Calculated properties

compound & space group & theory & result \\
\hline
CoNiRh & P2$_1$/m, no. 11 & r²SCAN & cobalt site moment 2.13 Bohr magnetons; nickel site moment 0.91 Bohr magnetons; rhodium site moment 0.83 Bohr magnetons \\
Ce$_2$Al$_3$Ge$_4$ & Cmce, no. 64 & r²SCAN & cerium site moment 1.00 Bohr magnetons \\
Ni$_3$V(PO$_4$)$_4$ & Pm, no. 6 & r²SCAN+U & vanadium site moment 0.11 Bohr magnetons \\
Ca$_2$ScWO$_6$ & P2$_1$/c, no. 14 & r²SCAN+U & tungsten site moment 0.43 Bohr magnetons \\
V$_3$FePd$_{12}$ & P4/mmm, no. 123 & r²SCAN & iron site moment 3.62 Bohr magnetons \\
Sc$_2$CrZnC & P4/mmm, no. 123 & r²SCAN & scandium site moment -0.06 Bohr magnetons; chromium site moment 2.20 Bohr magnetons; zinc site moment -0.13 Bohr magnetons; carbon site moment -0.18 Bohr magnetons \\
C$_4$H$_6$CuO$_6$ & P2$_1$/c, no. 14 & r²SCAN+rVV10 & copper site moment 0.72 Bohr magnetons \\
Ni$_3$Cu & R$\bar{3}$m, no. 166 & r²SCAN & nickel site moment 0.58 Bohr magnetons \\
6H-Ba$_3$LuIr$_2$O$_9$ & - & r²SCAN & iridium site moment 0.18 Bohr magnetons \\
Zr$_2$Co$_6$B & Fm$\bar{3}$m, no. 225 & r²SCAN & zirconium site moment -0.23 Bohr magnetons; cobalt site moment 0.71 Bohr magnetons; boron site moment -0.06 Bohr magnetons \\
Y$_2$CoF$_8$ & C2/m, no. 12 & r²SCAN+U & cobalt site moment 2.60 Bohr magnetons \\
YPa$_4$S$_5$ & I4/m, no. 87 & r²SCAN & protactinium site moment 0.13 Bohr magnetons \\
Ni$_2$RhGe & Fmmm, no. 69 & r²SCAN & rhodium site moment 0.23 Bohr magnetons \\
BiPdIrO$_6$ & P4$_2$nm, no. 102 & r²SCAN & palladium site moment 0.10 Bohr magnetons; iridium site moment 0.49 Bohr magnetons \\
HfTiFeIr & F$\bar{4}$3m, no. 216 & r²SCAN & hafnium site moment -0.18 Bohr magnetons; titanium site moment -0.50 Bohr magnetons; iron site moment 1.96 Bohr magnetons; iridium site moment 0.17 Bohr magnetons \\
K$_3$AgU$_2$S$_6$ & C2/m, no. 12 & r²SCAN+rVV10 & uranium site moment 1.93 Bohr magnetons \\